compound, symmetry, functional, result
triclinic Lu5GaS9, "P-1, #2", r2SCAN + SOC, valence split off energy 0.098 eV; valence spin splitting 0.00 meV; valence spin splitting coefficient α 0.00 eV Å; conduction spin splitting 0.00 meV; conduction spin splitting coefficient α 0.00 eV Å
cubic Ba2OsH6, "Fm-3m, #225", r2SCAN + SOC, valence split off energy 0.43 eV; valence spin splitting 0.00 meV; valence spin splitting coefficient α 0.00 eV Å; conduction spin splitting 0.00 meV; conduction spin splitting coefficient α 0.00 eV Å
orthorhombic BaSrCdAsP, "Cmc2_1, #36", r2SCAN + SOC, valence split off energy 0.15 eV; valence spin splitting 0.00 meV; valence spin splitting coefficient α 0.13 eV Å; conduction spin splitting 0.00 meV
cubic Rb2SBr6, "Fm-3m, #225", r2SCAN + SOC, valence split off energy 0.27 eV; valence spin splitting 0.00 meV; valence spin splitting coefficient α 0.00 eV Å; conduction spin splitting 0.00 meV; conduction spin splitting coefficient α 0.00 eV Å
Al2SbAs, I-42d, r2SCAN + SOC, valence split off energy 0.48 eV; valence spin splitting 0.00 meV; valence spin splitting coefficient α 0.06 eV Å; conduction spin splitting 0.00 meV
cubic ZrPtGe, "F-43m, #216", r2SCAN + SOC, valence split off energy 0.66 eV; valence spin splitting 0.00 meV; conduction spin splitting 12 meV; conduction spin splitting coefficient α 0.21 eV Å
cubic LuRhF6, "Fm-3m, #225", r2SCAN + SOC, valence split off energy 0.24 eV; valence spin splitting 0.00 meV; valence spin splitting coefficient α 0.00 eV Å; conduction spin splitting 0.00 meV; conduction spin splitting coefficient α 0.00 eV Å
tetragonal Ti3Pt4As4, "I-42m, #121", r2SCAN + SOC, valence split off energy 0.52 eV; valence spin splitting 0.00 meV; conduction spin splitting 0.00 meV
trigonal cadmium hexacyanoosmate(II), "P-31m, #162", r2SCAN + SOC, valence split off energy 0.39 eV; valence spin splitting 0.00 meV; valence spin splitting coefficient α 0.00 eV Å; conduction spin splitting 0.00 meV; conduction spin splitting coefficient α 0.00 eV Å
monoclinic ordered CdSnSb0.5P1.5, "C2, #5", r2SCAN + SOC, valence split off energy 0.25 eV; valence spin splitting 13 meV; valence spin splitting coefficient α 0.94 eV Å; conduction spin splitting 8 meV; conduction spin splitting coefficient α 0.79 eV Å
orthorhombic ordered CdTe0.25Se0.75, "Pmm2, #25", r2SCAN + SOC, valence split off energy 0.50 eV; valence spin splitting 0.00 meV; valence spin splitting coefficient α 0.11 eV Å; conduction spin splitting 0.00 meV
cubic Ba2RuH6, "Fm-3m, #225", r2SCAN + SOC, valence split off energy 0.094 eV; valence spin splitting 0.00 meV; valence spin splitting coefficient α 0.00 eV Å; conduction spin splitting 0.00 meV; conduction spin splitting coefficient α 0.00 eV Å